Q: What does DFT-r2SCAN give for Ba$_{3}$CaIrO$_{6}$ [R$\bar{3}$c]?
A: The modulus of the calcium nuclear quadrupole coupling e²Qq/h is 5.88 MHz, the highest-frequency Ca NQR line is 1.26 MHz, the oxygen electric field gradient (V$_{zz}$) is 9.56 ×10²¹ V/m², the asymmetry parameter of the electric field gradient at O is 0.06, the modulus of the oxygen nuclear quadrupole coupling e²Qq/h is 5.92 MHz and the highest-frequency O NQR line is 1.77 MHz.

Task: estimate the HSE12 result for Re substituting for Nb in Nb3In [Pm-3n] (1 in 24).
Answer: D(E) averaged from about 0.4 eV below to about 0.4 eV above E$_{F}$ 0.900 states/eV per atom

Q: What does DFT-r2SCAN give for IrPt$_{9}$Rh$_{2}$ [P4/mmm]?
A: The Rh 4d orbital occupancy per atom is 8.2, the rhodium 4d band centre (filled states only, Fermi level at zero) is -2.61 eV, the Ir 5d orbital occupancy per atom is 7.9, the iridium 5d band centre (filled states only, Fermi level at zero) is -3.19 eV, the Pt 5d orbital occupancy per atom is 8.9 and the platinum 5d band centre (filled states only, Fermi level at zero) is -3.70 eV.

Task: estimate the DFT-PBEsol result for Al$_{4}$CuTa [P4/mmm].
Answer: lowest optical phonon frequency at Γ (imaginary shown as negative) 130.4 cm⁻¹, e-ph resistivity at 300 K (I ∥ ab) 25.20 μΩ-cm, phonon-induced electrical resistivity in the c direction at 300 K 21.20 μΩ-cm, λ$_{ep}$ 0.483 and average distance an electron travels between collisions at 300 K 5.573 nm